First-principles data

* tetragonal GeSiC (I4$_{1}$md, No. 109): PET-MAD-S 1.6 (machine-learned potential) cell volume (12 atoms) 166.4 Å³
* rhombohedral Pd$_{3}$AuSn$_{6}$ (R$\bar{3}$m, No. 166): PBEsol volume of the conventional unit cell (hexagonal axes) 654.0 Å³, number of atoms in the cell 30, volume per atom 21.80 Å³
* InGa3P4 (R3m): LDA cell volume (hexagonal axes, 24 atoms) 503.3 Å³
* NaCuS (P4/nmm): r2SCAN volume of the unit cell 100.2 Å³, number of atoms in the cell 6
* tetragonal MoIrZn (P4mm, No. 99): r2SCAN cell volume V (6 atoms) 86.39 Å³
* cubic AuCuPtSn (F$\bar{4}$3m, No. 216): revPBE conventional cell volume (Z = 4) 276.7 Å³
* Ba2ZrS4 (I4/mmm): PET-MAD-S 1.6 (machine-learned potential) cell volume (Z = 2) 392.0 Å³
* rhombohedral BaSrCdHg$_{3}$ (R3m, No. 160): PET-OMAD-S (machine-learned potential) cell volume V (hexagonal axes, 18 atoms) 495.9 Å³
* orthorhombic PbGe$_{2}$S$_{3}$ (Cmc2$_{1}$, No. 36): vdW-DF3-opt2 conventional cell volume (24 atoms) 540.7 Å³, volume per atom 22.53 Å³
* tetragonal TaNbRu$_{6}$ (P4/mmm, No. 123): PET-OMat-S (machine-learned potential) unit cell volume 118.5 Å³, number of formula units Z 1, volume per atom 14.81 Å³
* monoclinic Zn$_{2}$InAl$_{3}$O$_{8}$ (Cm, No. 8): MACE-MPA-0 (machine-learned potential) unit cell volume 302.6 Å³, number of formula units Z 2, volume per atom 10.81 Å³
* delafossite LaCuO$_{2}$: optB86b-vdW unit cell volume (hexagonal axes) 216.4 Å³, number of atoms in the cell 12
* orthorhombic CuAl$_{4}$ (Ccce, No. 68): PET-OMAD-S (machine-learned potential) cell volume 332.0 Å³, number of formula units Z 4
* Li2Be2SiTe5 (Imm2): r2SCAN conventional cell volume (Z = 2) 526.8 Å³
* orthorhombic InSnBi (Pnma, No. 62): PBEsol volume of the unit cell (12 atoms) 343.8 Å³
* cubic Ba$_{2}$ZrPbO$_{6}$ (Fm$\bar{3}$m, No. 225): r²SCAN+rVV10 unit cell volume (Z = 4) 604.5 Å³
* rhombohedral nickel monoaluminide (R$\bar{3}$m, No. 166): EAM (force field) (remark: doubtful: it relaxed to a cell whose proportions differ from the given one's by over 8%) unit cell volume (hexagonal axes) 164.3 Å³, number of atoms in the cell 12
* 2H-copper gallium oxide: LDA unit-cell volume (Z = 2) 86.24 Å³
* Mg3HgF8 (P2/m): r2SCAN volume of the conventional unit cell 144.9 Å³, number of formula units Z 1, volume per atom 12.08 Å³
* tetragonal Pt$_{5}$Au (P4/mmm, No. 123): r2SCAN conventional cell volume 93.85 Å³, number of atoms in the cell 6
* Y2AtBr2 (C2/m): r²SCAN+rVV10 cell volume 648.8 Å³, number of atoms in the cell 20, volume per atom 32.44 Å³
* rhombohedral CsPt$_{2}$As$_{3}$ (R$\bar{3}$m, No. 166): r2SCAN cell volume V (hexagonal axes, 36 atoms) 1108 Å³, volume per atom 30.78 Å³
* C2H4O2Se2 (P21): r²SCAN+D3 volume of the unit cell (Z = 2) 298.0 Å³, volume per atom 14.90 Å³
* CsCl-type lead telluride: PW91 conventional cell volume (Z = 1) 63.21 Å³
* rhombohedral TaMo$_{3}$N$_{4}$ (R$\bar{3}$m, No. 166): r²SCAN+rVV10 cell volume V (hexagonal axes, Z = 3) 246.2 Å³, volume per atom 10.26 Å³
* orthorhombic ZnFeO$_{2}$ (Amm2, No. 38): r²SCAN+U volume of the conventional unit cell 92.80 Å³, number of formula units Z 2
* orthorhombic SnHfO$_{4}$ (Cmmm, No. 65): PBEsol unit cell volume 148.4 Å³, number of formula units Z 2
* Ga3InSb4 (R3m): LDA volume of the conventional unit cell (hexagonal axes, 24 atoms) 702.4 Å³
* orthorhombic MnFe$_{2}$Co$_{2}$ (Fmmm, No. 69): MEAM (force field) (remark: doubtful: it relaxed to a cell whose proportions differ from the given one's by over 8%) unit-cell volume (20 atoms) 229.6 Å³
* SrAlNbO5 (C2/c): SevenNet-0 (machine-learned potential) unit cell volume (Z = 4) 441.5 Å³, volume per atom 13.80 Å³
* trigonal NaCaInF$_{6}$ (P3, No. 143): PBEsol unit cell volume (9 atoms) 104.3 Å³, volume per atom 11.59 Å³
* Ba4As2Se (Fd-3m): HSE06 unit-cell volume 2554 Å³, number of formula units Z 8